Computed values

Boltzmann equation in the hybrid HSE06, with Mg's mass set to 65.4 gives ilmenite-type MgSnO3 (R-3) (temperature: 300, mass of: Mg, mass: 65.4) an off-diagonal share of the phonon thermal conductivity at 300 K in an HSE06 BTE calculation with the mass of one atomic species changed of 2.45 %, a four-phonon scattering fraction for heat-carrying phonons at 300 K (BTE, HSE06, one element's mass changed) of 5.3 %, a MFP above which phonons carry half of the heat at 300 K (HSE06 Boltzmann transport, mass of one element altered) of 83.7 nm, an a-axis lattice thermal conductivity at 300 K (BTE, HSE06, atomic mass of one element modified) of 11.67 W m⁻¹ K⁻¹, a lattice thermal conductivity along the b axis at 300 K from the Boltzmann transport equation in HSE06 with the atomic mass of one element changed of 11.67 W m⁻¹ K⁻¹ and a HSE06 phonon thermal conductivity in the c direction at 300 K from the Boltzmann transport equation with the mass of one atomic species changed of 10.57 W m⁻¹ K⁻¹.